Calculated properties

PBEsol predicts that Sr3Sc2O5Te (space group P4/mmm) has a computed band-gap energy of 2.3 eV.
vdW-DF3-opt2 predicts that a (100)-oriented surface of Nb3MoCN2 (space group No. 71) (t_film = 10.9 Å) has a computed band-gap energy of 0.0 eV.
HSE06 gives AgGaP2O7 (space group No. 14) a computed band-gap energy of 4.9 eV.
DD-RSH-CAM with spin-orbit coupling gives NaInS2 (space group No. 166) a computed band-gap energy of 3.5 eV. Measurements on it find a band gap of 2.3 eV.
HSE06 gives a (100)-oriented film of Rh3Pt7 (t_film ≈ 14 Å, surface ∥ parent {110}_cubic, outermost Pt → Au) a computed band-gap energy of 0.0 eV.
HSE06 predicts that Li2MgY3S6 (space group No. 12) has a computed band-gap energy of 0.0 eV.
HISS predicts that Ca10CuAg (space group No. 139) (+2.4% isotropic strain within the (110) plane) has a computed band-gap energy of 0.0 eV.
r²SCAN predicts that a (100)-oriented surface of BaAg2In2 (space group No. 129) (t_film = 9.5 Å) has a computed band-gap energy of 0.0 eV.
revPBE0 gives Ba4PI4Br (space group No. 12) (+0.8% isotropic strain within the (100) plane) a computed band-gap energy of 3.2 eV.
r²SCAN gives Ta2Mo3 (space group P4/mmm) a computed band-gap energy of 0.0 eV.
MS-B86bl gives Hf3Zr3PtSb2 (space group No. 189) (-1% isotropic strain within the (0001) plane) a computed band-gap energy of 0.0 eV.
HSE06 gives a random mixed crystal of AlSb1−xNx (x = 0.036) (space group No. 216) a computed band-gap energy of 1.2 eV.